DFT results

crystal, space group, system, theory, 50% thermal conductivity accumulation frequency [1/cm], 90% thermal conductivity accumulation frequency [1/cm]
GaInSe3TeZn, "P1, No. 1", at 300 K, r2SCAN+rVV10, 33, 61
aluminum monoxycarbide, "I-42d, No. 122", at 300 K, r²SCAN, 168, 337